Computed values

TPSS run on WN [Pnma] finished: cell volume = 81.12 Å³, number of formula units Z = 4
PBEsol+D3(BJ) run on AlCuSSe [R3m] finished: volume of the unit cell (hexagonal axes) = 231.5 Å³, number of atoms in the cell = 12